Simulation summary

| compound | space group | method | remark | result |
|---|---|---|---|---|
| pyrochlore Lu2Mn2O7 | - | r2SCAN meta-GGA | not an altermagnet | spin polarisation of a current along its best direction 0.00 %; largest altermagnetic splitting 0.00 eV; mean altermagnetic splitting 0.000 eV |
| Cr2Nb3O10 (chromium niobium oxide) | No. 136 | r2SCAN+U | - | spin polarisation of a current along its best direction 0.00 %; largest altermagnetic splitting 0.00 eV; mean altermagnetic splitting 0.000 eV; lead of the best altermagnetic order over the best other -0.7 meV per magnetic atom |